DFT results

| compound | space group | theory | mean distance from P to its 4 nearest neighbours [Å] | mean distance from As to its 4 nearest neighbours [Å] |
|---|---|---|---|---|
| Li2H8AsPC2O6 | P2_1, No. 4 | HSE06+D3 | 1.595 | 1.746 |